Be3MnSe4 in No. 121 / r2SCAN meta-GGA / average volume per atom: 19.1 Å^3/atom